Calculated properties

Q: What does r²SCAN + spin-orbit coupling give for TeSe4 (Cc) (remark: The undoped crystal's own electrons and holes change the coefficient by 10 μV/K or more up to 10¹⁸ per cm³ at 600 K and up to 10¹⁹ at 900 K, and the second set's often at heavier doping and lower temperature too. Those values hang on the gap, and on giving electrons and holes the same relaxation time. r2SCAN usually makes a gap too narrow. HSE06 gives these bands a gap of 1.09 eV)?
A: The intrinsic Seebeck coefficient at 600 K with DOS scattering is 398 μV K⁻¹ and the intrinsic Seebeck coefficient at 900 K with DOS scattering is 312 μV K⁻¹.

Task: estimate the HSE06 + spin-orbit coupling result for hexagonal AgCuGa2O4 (P-6m2).
Answer: intrinsic Seebeck coefficient at 900 K with DOS scattering -892 μV K⁻¹

Task: estimate the r²SCAN + spin-orbit coupling result for triclinic ZnGa2TeSe3 (P1).
Answer: intrinsic Seebeck coefficient at 900 K with DOS scattering -854 μV K⁻¹

Task: estimate the HSE06 + spin-orbit coupling result for InAsSe3 (C2/m).
Answer: intrinsic Seebeck coefficient at 600 K with DOS scattering -653 μV K⁻¹ and intrinsic Seebeck coefficient at 900 K with DOS scattering -440 μV K⁻¹

Task: estimate the r²SCAN + spin-orbit coupling result for chalcopyrite ZnGeSb2 (I-42d) (remark: The undoped crystal's own electrons and holes change the coefficient by 10 μV/K or more up to 10¹⁸ per cm³ at 300 K, up to 10¹⁹ at 600 K and up to 10²⁰ at 900 K, and the second set's often at heavier doping and lower temperature too. Those values, of which some even have their sign reversed, hang on the gap, and on giving electrons and holes the same relaxation time. r2SCAN usually makes a gap too narrow. HSE06 gives these bands a gap of 0.47 eV).
Answer: intrinsic Seebeck coefficient at 300 K with DOS scattering -126 μV K⁻¹, intrinsic Seebeck coefficient at 600 K with DOS scattering -72 μV K⁻¹ and intrinsic Seebeck coefficient at 900 K with DOS scattering -49 μV K⁻¹

Task: estimate the r²SCAN + spin-orbit coupling result for rhombohedral TlLuTe2 (R-3m) (remark: The undoped crystal's own electrons and holes change the coefficient by 10 μV/K or more up to 10¹⁸ per cm³ at 900 K, and the second set's often at heavier doping and lower temperature too. Those values hang on the gap, and on giving electrons and holes the same relaxation time. r2SCAN usually makes a gap too narrow. HSE06 gives these bands a gap of 0.79 eV).
Answer: intrinsic Seebeck coefficient at 600 K with DOS scattering 501 μV K⁻¹ and intrinsic Seebeck coefficient at 900 K with DOS scattering 330 μV K⁻¹

Q: What does r²SCAN + spin-orbit coupling give for orthorhombic LiBa2Si3 (Fddd) (remark: The undoped crystal's own electrons and holes change the coefficient by 10 μV/K or more up to 10¹⁹ per cm³ at 300 K, up to 10²⁰ at 600 K and up to 10²¹ at 900 K, and the second set's often at heavier doping and lower temperature too. Those values, of which some even have their sign reversed, hang on the gap, and on giving electrons and holes the same relaxation time. r2SCAN usually makes a gap too narrow. HSE06 gives these bands a gap of 0.34 eV)?
A: The intrinsic Seebeck coefficient at 300 K with DOS scattering is -276 μV K⁻¹ and the intrinsic Seebeck coefficient at 600 K with DOS scattering is -87 μV K⁻¹.

Q: What does HSE06 + spin-orbit coupling give for orthorhombic BaLaCuTeSe2 (Cmcm)?
A: The intrinsic Seebeck coefficient at 900 K with DOS scattering is -475 μV K⁻¹.